* Fm-3m Co2FeAl(110) on F-43m AgI(110): r2SCAN+rVV10 (remark: this method failed a lab check: work of separation) interfacial work of separation 1.15 J/m^2
* cubic ruthenium aluminide (100)/rhombohedral Te4O9(0001): r2SCAN+rVV10 (remark: this method failed a lab check: work of separation) interfacial work of separation 2.14 J/m^2
* P42/nmc ZrO2(101) on P63/mmc GaSe(0001): r2SCAN+rVV10 interfacial work of separation 0.483 J/m^2, minimum interfacial distance 3.08 Å, interfacial dipole 0.612 eV
* rhombohedral Pd20Te7(01-12)/rhombohedral NaInS2(10-14): r2SCAN+rVV10 (remark: this method failed a lab check: work of separation) interfacial work of separation 0.94 J/m^2
* monoclinic tantalum diantimonide (001)/orthorhombic Ti9Se2(010): r2SCAN+rVV10 interfacial work of separation 2.44 J/m^2, minimum interfacial distance 2.53 Å, interfacial contact potential -0.329 eV
* face-centered cubic aluminum(111)/cubic Nb3Pt(111): r2SCAN+rVV10 interfacial work of separation 4.14 J/m^2, minimum interfacial distance 2.58 Å, interfacial contact potential 0.0308 eV
* rhombohedral arsenic(0001)/hexagonal PtSn(10-10): r2SCAN+rVV10 interfacial work of separation 0.692 J/m^2, minimum interfacial distance 2.50 Å, interfacial contact potential -0.0377 eV
* rhombohedral SrZrN2(10-14)/cubic barium stannate (110): r2SCAN+rVV10 interfacial work of separation 1.22 J/m^2, minimum interfacial distance 2.08 Å, interfacial dipole -1.44 eV
* Pm-3m PrCd(100) on I-42d CuPN2(101): r2SCAN+rVV10 (remark: this method failed a lab check: work of separation) interfacial work of separation 3.82 J/m^2
* L12 VRh3(110)/orthorhombic Y3TaO7(100), coincidence cell 2: r2SCAN+rVV10 (remark: this method failed a lab check: work of separation) interfacial work of separation 2.25 J/m^2
* ruthenium dioxide (110) (rutile structure) with an iridium(001) overlayer: r2SCAN+rVV10 interfacial work of separation 2.51 J/m^2, work of adhesion W_ad (at most 2γ_metal) 2.51 J/m^2, wetting angle 107 °, vertical distance across the interface 1.50 Å
* sodium fluoride (001) (rock salt structure) with an aluminum(111) overlayer: r2SCAN+rVV10 (remark: this method failed a lab check: a work of adhesion's change between two substrates) interfacial work of separation 0.29 J/m^2, work of adhesion W_ad (at most 2γ_metal) 0.29 J/m^2, wetting angle 136 °
* orthorhombic La2TiO5(001)/cubic SiGe(110): r2SCAN+rVV10 interfacial work of separation 1.82 J/m^2, minimum interfacial distance 1.67 Å, interfacial dipole -2.64 eV
* hexagonal nickel arsenide (10-10)/trigonal tellurium(10-10): r2SCAN+rVV10 (remark: this method failed a lab check: work of separation) interfacial work of separation 0.674 J/m^2
* P63/mmc MoTe2(0001) on P42/mnm MgH2(100): r2SCAN+rVV10 interfacial work of separation 0.225 J/m^2, minimum interfacial distance 3.09 Å, interfacial dipole -0.357 eV
* face-centered cubic platinum(111)/rhombohedral Ti5Al2C3(0001): r2SCAN+rVV10 interfacial work of separation 6.19 J/m^2, minimum interfacial distance 2.46 Å, interfacial contact potential 0.963 eV